First-principles data

Compound  Space group  Case  Method  Remark  Result  experimental value
Ce₄CmO₁₀  I4/mmm, no. 139  -  r2SCAN meta-GGA  -  electron density of states mass 4.1 m_e; effective density of conduction states at 300 K 2.1e+20 per cm³; distance to the next conduction band of its spin 1.36 eV; hole mass 1.8 m_e; hole density of states mass 4.0 m_e; effective density of valence states at 300 K 2e+20 per cm³  -
Zn₃Au₄Nb  P4/mmm, no. 123  -  r2SCAN meta-GGA  metallic, and in good metals electrons carry most of the heat  bulk over shear modulus 4.12; longitudinal sound speed 3.75 km/s; transverse sound speed 1.61 km/s; mean sound speed 1.82 km/s; Debye temperature 214 K; minimum lattice thermal conductivity 0.61 W/(m K)  -
VY₂B₆  P6/mmm, no. 191  -  r2SCAN meta-GGA  -  states at the Fermi level per eV per atom of its element (Y 4d) 0.39; states at the Fermi level per eV per atom of its element (V 3d) 0.39; states at the Fermi level per eV per atom of its element (B 2p) 0.087  -
NiRh₄Fe  Pm, no. 6  -  DFT (PBEsol)  -  density of states within about 0.4 eV of the Fermi level 1.371 states/eV per atom; spin polarisation near the Fermi level 8.93 %; largest spin moment on one atom 2.849 μB  -
Ag₃GeF₇  Cm, no. 8  valence-band holes  r2SCAN + spin-orbit coupling  The undoped crystal's own electrons and holes change the coefficient by 10 μV/K or more up to 10¹⁹ per cm³ at 900 K, and the second set's often at heavier doping and lower temperature too. Those values hang on the gap, and on giving electrons and holes the same relaxation time. r2SCAN usually makes a gap too narrow. HSE06 gives these bands a gap of 2.51 eV; The holes are so heavy that they may hop rather than move in bands, which the calculation assumes  highest power factor over relaxation time (300 K) 11 ×10¹⁰ W/(m K² s); highest power factor over relaxation time (600 K) 13 ×10¹⁰ W/(m K² s); highest power factor over relaxation time (900 K) 11 ×10¹⁰ W/(m K² s)  -
Sc₂O₃/InP  -  -  r2SCAN with hybrid band edges  a learned potential made the glass; this method failed its lab check  electron barrier 2.495 eV; hole barrier 1.953 eV  -
In₂CuAsS₂  I4̄m2, no. 119  (001) surface plane, top layer half a plane of Cu, then S  r2SCAN meta-GGA  -  outer atoms move out from slab middle (Cu) -1.04 Å  -
Al₄PtPd₃  R3, no. 146  -  r2SCAN meta-GGA  -  shear modulus 78.2 GPa; Young's modulus 204 GPa; Poisson ratio 0.31; density 8.96 g/cm³; hydrostatic bulk modulus 176 GPa; universal anisotropy index 0.02  -
Au4AlP10  R3m  -  r2SCAN meta-GGA  metallic, and in good metals electrons carry most of the heat  bulk over shear modulus 1.99; longitudinal sound speed 4.85 km/s; transverse sound speed 2.66 km/s; mean sound speed 2.97 km/s; Debye temperature 333 K; minimum lattice thermal conductivity 0.80 W/(m K)  -
Mo2C  Pbcn  -  vdW-DF2  -  formation energy 0.0 eV per atom  formation enthalpy -52.3 kJ/mol (orthorhombic, 298 K)
ScFeCu₂O₄  P3̄m1, no. 164  -  r2SCAN+U  -  bulk over shear modulus 3.11; longitudinal sound speed 6.63 km/s; transverse sound speed 3.15 km/s; mean sound speed 3.54 km/s; Debye temperature 459 K; minimum lattice thermal conductivity 1.4 W/(m K)  -
Al₂ZnTi  P4/mmm, no. 123  (212) surface plane  r2SCAN meta-GGA  -  work function 4.3 eV  -
MoCr4Ru  F-43m  -  r2SCAN meta-GGA  -  states at the Fermi level 0.97 per eV per atom  -
C₄H₆Mn₂O₆  P2₁/c, no. 14  -  r2SCAN+U+rVV10  -  bulk modulus 41 GPa  -
InZn₂Sr₂  C2/c, no. 15  -  r2SCAN meta-GGA  -  elastic constant (C46) 1.1 GPa  -
MgBaTe₂  Pnma, no. 62  -  r2SCAN+rVV10  -  mean on site force constant (Ba) 57 N/m; mean on site force constant (Mg) 57 N/m; mean on site force constant (Te) 69 N/m  -
PtTaS₃Se  P3m1, no. 156  -  DFT-LDA  doubtful: it includes the strain energy of another functional's geometry  formation energy -0.7 eV per atom  -
MoV  Pm3̄m, no. 221  -  r2SCAN meta-GGA  -  density of states within about 0.4 eV of the Fermi level 0.827 states/eV per atom  -
Al₃PtWTi  Amm2, no. 38  -2% uniaxial strain along [010]  r2SCAN+SOC  -  volume 15 Å³ per atom  -
BiRh₂La₂  P4/mbm, no. 127  -  r2SCAN meta-GGA  -  states at Fermi level with spin-orbit coupling 0.53 per eV per atom  -
HfNi2Si2  I4/mmm  at 20 GPa  DFT-LDA  -  density of states within about 0.2 eV of the Fermi level 0.508 states/eV per atom  -
NbSeCl₃  P2/c, no. 13  -  r2SCAN+rVV10  -  energy above hull 0.0 meV/atom; cohesive energy 4.08 eV/atom; density 3.73 g/cm³  -
tetragonal SnF₄(001) with a monoclinic Al₂O₃(100) overlayer  -  -  r2SCAN+rVV10  -  work of separation 0.27 J/m²; shortest distance across 2.22 Å; interface dipole 0.06 eV  -
Hf10CrSb5  I422  -  r2SCAN meta-GGA  -  states at Fermi level with spin-orbit coupling 0.67 per eV per atom  -